DFT results

compound  space group  functional  remark  result
tetragonal AuLi4  I4/mmm, #139  MS-B86bl  -  unit-cell volume (10 atoms) 174.7 Å³; volume per atom 17.47 Å³
monoclinic Mg2Zn4InGa3O12  Pm, #6  MACE-MPA-0+D3(BJ) (machine-learned potential)  -  cell volume 259.3 Å³; number of formula units Z 1
Mg2Mn2SeTe3  P-4m2  DFT (LDA)  not the ground state  unit cell volume (8 atoms) 237.6 Å³
γ-CuBr  -  DFT (LDA)  -  cell volume (8 atoms) 171.0 Å³
Pd3Cu2Zn  P-3m1  DFT (r2SCAN)  -  volume of the conventional unit cell (6 atoms) 80.46 Å³
tetragonal Sc2TiSiC  P4/mmm, #123  DFT-PBEsol  -  unit cell volume 78.36 Å³; number of formula units Z 1; volume per atom 15.67 Å³
trigonal HfZrVTe6  P3m1, #156  PBE+D3(BJ)  -  cell volume 241.0 Å³; number of atoms in the cell 9
orthorhombic Cs3RbBr4F4  Amm2, #38  r²SCAN+D4  -  conventional cell volume 710.2 Å³; number of formula units Z 2
rhombohedral LuFe2O4  R-3m, #166  PBE0  -  conventional cell volume (hexagonal axes) 254.7 Å³; number of atoms in the cell 21
cubic CaHf8Zr12Nb6N27  Fm-3m, #225  DFT-PBEsol  -  cell volume V 2467 Å³; number of atoms in the cell 216; volume per atom 11.42 Å³
orthorhombic TiTaN2  Pmmn, #59  DFT-PBEsol  -  cell volume 79.07 Å³; number of formula units Z 2
tetragonal HfFeNiSi2  I-4m2, #119  DFT (r2SCAN)  -  volume of the unit cell 132.6 Å³; number of formula units Z 2
cubic CuAgZnIn  F-43m, #216  HSE12  -  unit cell volume 264.6 Å³; number of atoms in the cell 16; volume per atom 16.54 Å³
orthorhombic ZrTi3N4  Cmmm, #65  SevenNet-0 (machine-learned potential)  -  cell volume V 331.3 Å³; number of formula units Z 4; volume per atom 10.35 Å³
cubic Zr8Ir5Ag3Sn6Sb2  I-43m, #217  HSEsol  -  cell volume V 2022 Å³; number of atoms in the cell 96
tetragonal Al2PtPd  P4/mmm, #123  DFT-PBEsol  -  unit cell volume (Z = 1) 56.82 Å³